* CsMnScCl$_6$ (P312): r²SCAN + SOC magnetic anisotropy constant -0.0007 MJ/m³, spin magnetisation 0.20 T
* WMnP$_2$ (P6$_3$/mmc): r²SCAN + SOC magnetic anisotropy constant 4.93 MJ/m³, magnetic anisotropy energy 1.7 meV per magnetic atom
* Mg$_2$HfNi$_9$ (R-3m): r²SCAN + SOC magnetic anisotropy constant -0.29 MJ/m³, magnetic anisotropy energy -0.031 meV per magnetic atom, spin magnetisation 0.22 T
* BaMnBiF (P4/nmm): r²SCAN + SOC magnetic anisotropy constant 2.46 MJ/m³, magnetic anisotropy energy 1.5 meV per magnetic atom
* Fe4Co2SnSi (P-4m2): r²SCAN + SOC magnetic anisotropy constant 0.27 MJ/m³, magnetic anisotropy energy 0.028 meV per magnetic atom, magnetic anisotropy field 0.48 T, magnetic hardness parameter 0.41, bound on the energy product 368 kJ/m³, spin magnetisation 1.45 T
* Mg$_2$CoO$_4$ (Fd-3m): r²SCAN + SOC magnetic anisotropy constant 0.067 MJ/m³, magnetic anisotropy energy 0.030 meV per magnetic atom
* K$_3$Ba$_2$RuO$_6$ (C2/m): r²SCAN + SOC magnetic anisotropy constant 0.28 MJ/m³, magnetic anisotropy energy 0.37 meV per magnetic atom
* Ba$_2$InWO$_6$ (I4/mmm): r²SCAN + SOC magnetic anisotropy constant -7.20 MJ/m³, magnetic anisotropy energy -6.4 meV per magnetic atom
* Y$_2$Mn$_7$B$_3$ (P6/mmm): r²SCAN + SOC magnetic anisotropy constant -1.68 MJ/m³, magnetic anisotropy energy -0.24 meV per magnetic atom, spin magnetisation 0.77 T
* Tl$_3$Cd$_2$MnF$_9$ (P-3m1): r²SCAN + SOC magnetic anisotropy constant 0.0088 MJ/m³, magnetic anisotropy energy 0.014 meV per magnetic atom
* Mn$_4$Pt$_{15}$Sn (P4/mmm): r²SCAN + SOC magnetic anisotropy constant 0.74 MJ/m³, magnetic anisotropy energy 0.35 meV per magnetic atom, magnetic anisotropy field 2.6 T, magnetic hardness parameter 1.34, bound on the energy product 104 kJ/m³, spin magnetisation 0.72 T
* TiTaFeRu (F-43m): r²SCAN + SOC magnetic anisotropy constant 0.63 MJ/m³, magnetic anisotropy energy 0.23 meV per magnetic atom